AlKSiO₄ (I-4) | MACE-MPA-0 (machine-learned potential) | cell volume V: 224.2 Å³ | number of atoms in the cell: 14 | volume per atom: 16.01 Å³
mercury cadmium chromium selenide (Hg₂₄Cd₇CrSe₃₂) (Cm) | r²SCAN+rVV10 | unit cell volume: 3671 Å³ | number of formula units Z: 2 | volume per atom: 28.68 Å³
Ta-Os-Ga compound TaOsGa₂ (Cmcm) | r2SCAN | volume of the conventional unit cell: 249.4 Å³ | number of atoms in the cell: 16
Al₂Ga₂N₃P (Cmm2) | MS0 | cell volume: 207.1 Å³ | number of formula units Z: 2 | volume per atom: 12.94 Å³
TiTaGe₂Si₂ (C2/m) | SOGGA | volume of the conventional unit cell: 178.5 Å³ | number of formula units Z: 2 | volume per atom: 14.88 Å³
Cd₂Mg₂S₃Te (Cmmm) | MS-PBEl | unit-cell volume: 343.7 Å³ | number of formula units Z: 2 | volume per atom: 21.48 Å³
strontium lead telluride (SrPb₂Te₃) (P-3m1) | PBEsol | cell volume: 206.4 Å³ | number of formula units Z: 1
barium arsenide (BaAs₃) (P2₁/c) | r2SCAN | unit cell volume (Z = 4): 467.4 Å³ | volume per atom: 29.21 Å³
ZrSn₃Se₆Te₂ (Pm) | r²SCAN+rVV10 | cell volume V (Z = 1): 337.0 Å³ | volume per atom: 28.08 Å³
MoWN2 (P3m1) | r2SCAN | unit-cell volume (12 atoms): 122.5 Å³ | volume per atom: 10.21 Å³
Ca₂Cs₂H₂Cl₃F (C2/m) | SevenNet-0+D3(BJ) (machine-learned potential) | volume of the unit cell (20 atoms): 508.3 Å³
Sm2Rh6BC (Fm-3m) | r2SCAN (remark: doubtful: the cell isn't fully relaxed) | conventional cell volume (Z = 4): 595.4 Å³
NbTi₅C₂As₂ (Amm2) | PBEsol | unit-cell volume (Z = 2): 270.5 Å³
SiSn (F-43m) | PBE | unit cell volume: 223.4 Å³ | number of formula units Z: 4
NaNi3O6 (C2/m) | r2SCAN | volume of the unit cell: 229.2 Å³ | number of formula units Z: 2
MgAu4Zn2Al (R-3m) | PBEsol | unit cell volume (hexagonal axes, 24 atoms): 381.6 Å³
Li2CdGeO4 (Pmn21) | HSE06 | cell volume V: 187.2 Å³ | number of atoms in the cell: 16
La-Ni-Pt-Zn compound La₂NiPtZn (Cm) | HSEsol | unit cell volume: 210.9 Å³ | number of atoms in the cell: 10
LiNbO3-type ScFeO₃ (R3c) | r²SCAN+U | unit cell volume (hexagonal axes, Z = 6): 326.7 Å³
LiNbO3-type TiZnO₃ (R3c) | SevenNet-l3i5 (machine-learned potential) | volume of the unit cell (hexagonal axes, Z = 6): 319.1 Å³ | volume per atom: 10.64 Å³
Pr-Ni-Pt compound PrNi₂Pt₃ (P6/mmm) | r2SCAN | volume of the conventional unit cell: 99.78 Å³ | number of atoms in the cell: 6
BaCa2Zn3 (P4/mmm) | r2SCAN | unit cell volume: 162.9 Å³ | number of formula units Z: 1 | volume per atom: 27.15 Å³
cubic SnRb₂I₆ | MACE-MPA-0 (machine-learned potential) | unit cell volume (Z = 4): 1665 Å³ | volume per atom: 46.26 Å³
AlGa₃Sb₂Bi₂ (Fmm2) | r2SCAN | cell volume V: 976.3 Å³ | number of formula units Z: 4